Computed values

According to rev-vdW-DF2, diyttrium carbide electride (space group #166) has a cell volume (hexagonal axes, 9 atoms) of 204.4 Å³. According to r2SCAN, rhombohedral Y₂CTe (space group #166) has a conventional cell volume (hexagonal axes) of 268.9 Å³ and a number of formula units Z of 3. According to HSE06, cubic AlPt₃ (space group #221) has a unit cell volume (Z = 1) of 58.36 Å³. At the PBE level, rhombohedral Ga₃InP₄ (space group #160) shows a volume of the unit cell (hexagonal axes) of 533.1 Å³, a number of atoms in the cell of 24 and a volume per atom of 22.21 Å³. According to BEEF-vdW, cubic SnFeBe₄ (space group #216) has a unit cell volume (Z = 4) of 242.8 Å³. According to SevenNet-0 (machine-learned potential), trigonal CoFeMn (space group #156) has a unit cell volume (Z = 1) of 32.43 Å³ and a volume per atom of 10.81 Å³. According to r2SCAN+U+rVV10, Ni(OH)4 (space group Aea2) has a unit cell volume of 235.4 Å³, a number of formula units Z of 4 and a volume per atom of 6.540 Å³. At the PBEsol level, hexagonal germanium telluride (space group #194) shows a unit cell volume (4 atoms) of 105.0 Å³ and a volume per atom of 26.24 Å³. According to LDA, B2 IrAl has a unit cell volume (2 atoms) of 26.25 Å³. According to r2SCAN, monoclinic MnSiP₅ (space group #12) has a cell volume V of 422.2 Å³ and a number of atoms in the cell of 28. At the HSE06 level, tetragonal CuVAs (space group #129) shows a unit cell volume (Z = 2) of 84.77 Å³ and a volume per atom of 14.13 Å³. According to HSE06, rhombohedral CrSbF₆ (space group #148) (remark: doubtful: two programs disagree under PBEsol) has a unit cell volume (hexagonal axes, 24 atoms) of 393.6 Å³ and a volume per atom of 16.40 Å³.